Calculated properties

ZnMg2HgSeTe3 (Amm2, No. 38); DFT (PBEsol); volume of the unit cell 487.1 Å³; number of formula units Z 2
ZnGaInO4 (Imma, No. 74); r2SCAN+D4; unit-cell volume 319.6 Å³; number of atoms in the cell 28; volume per atom 11.41 Å³
NbMnBa2O6 (Fm-3m, No. 225); PET-OMat-S (machine-learned potential) (remark: not the ground state); unit cell volume 558.7 Å³; number of formula units Z 4
Cs2ClBr (P4/mmm, No. 123); DFT (PBEsol); unit-cell volume 143.7 Å³; number of formula units Z 1
Co2VNbSb2 (P-4m2, No. 115); TM; unit-cell volume 100.2 Å³; number of atoms in the cell 6
WRb2Br6 (Fm-3m, No. 225); rVV10+U; unit cell volume (36 atoms) 1126 Å³; volume per atom 31.28 Å³
In3Ni2 (P-3m1, No. 164); DFT (PBE); unit cell volume 91.35 Å³; number of atoms in the cell 5
TlThSe2Cl (P21/m); r2SCAN+rVV10; volume of the conventional unit cell (10 atoms) 330.5 Å³
Ga2Ni2O5 (Cmcm, No. 63); r2SCAN+U; unit-cell volume 1421 Å³; number of atoms in the cell 144; volume per atom 9.870 Å³
Al2Si (Pmma, No. 51); DFT (r2SCAN); volume of the conventional unit cell (Z = 26) 1356 Å³
YSi2TaO8 (I-4m2, No. 119); DFT (r2SCAN); volume of the unit cell 264.2 Å³; number of formula units Z 2; volume per atom 11.01 Å³
Cd2LaI7 (C2/m, No. 12); HSE06+D3; volume of the conventional unit cell 1423 Å³; number of atoms in the cell 40
La2CoGaSb (P4/mmm); r2SCAN+rVV10; volume of the conventional unit cell 126.0 Å³; number of formula units Z 1
VRu2HfN4 (P3m1); DFT (r2SCAN); conventional cell volume 82.07 Å³; number of atoms in the cell 8
MnHfC (P-62m, No. 189); DFT (r2SCAN); unit cell volume (9 atoms) 99.90 Å³
TiYN (P4/nmm, No. 129); MACE-MPA-0 (machine-learned potential); unit-cell volume (Z = 2) 94.93 Å³; volume per atom 15.82 Å³
La2Pt2Pb (P4/mbm); DFT (r2SCAN); conventional cell volume 252.7 Å³; number of atoms in the cell 10; volume per atom 25.27 Å³
Ga2Fr2As2O (C2/m, No. 12); DFT (r2SCAN); conventional cell volume 388.5 Å³; number of formula units Z 2; volume per atom 27.75 Å³
Cr2VTiN4 (Pmm2, No. 25); DFT (PBEsol) (remark: doubtful); conventional cell volume 69.31 Å³; number of formula units Z 1
Zr2Zn3Ga (Pmm2); DFT (r2SCAN); unit cell volume (Z = 1) 102.2 Å³
Zn3Hg3S5Te (P3m1, No. 156); DFT (r2SCAN); unit cell volume 290.0 Å³; number of formula units Z 1; volume per atom 24.17 Å³
AgThAsO (P4/nmm, No. 129); DFT (r2SCAN); cell volume 146.7 Å³; number of formula units Z 2
Rh2MnIn (P4/mmm, No. 123); DFT (PBEsol); unit-cell volume 59.52 Å³; number of formula units Z 1
ScCuSrF6 (P321, No. 150); DFT (r2SCAN); unit cell volume 381.5 Å³; number of atoms in the cell 27
SiSn (R3m, No. 160); DFT (r2SCAN); conventional cell volume (hexagonal axes) 812.9 Å³; number of formula units Z 15
Ir2Y4N (Fd-3m, No. 227); DFT (r2SCAN); unit cell volume (112 atoms) 2212 Å³
(C12H10O4N2)Cl2 (C2); r2SCAN+rVV10; unit cell volume (60 atoms) 636.0 Å³
NbZn (P4/nmm); hybrid DFT (HSE06); volume of the conventional unit cell 67.85 Å³; number of atoms in the cell 4; volume per atom 16.96 Å³
Sn2Be3P4Se (F222, No. 22); DFT (r2SCAN); conventional cell volume (120 atoms) 2334 Å³; volume per atom 19.45 Å³
V5ZrCN5 (P3m1, No. 156); DFT-LDA; unit-cell volume 106.3 Å³; number of formula units Z 1
WAs2 (P6_3/mmc, No. 194); DFT (PBE); cell volume V (Z = 2) 117.9 Å³
Ga4CdSb4Se (R3m, No. 160); DFT (r2SCAN); unit-cell volume (hexagonal axes, 30 atoms) 865.7 Å³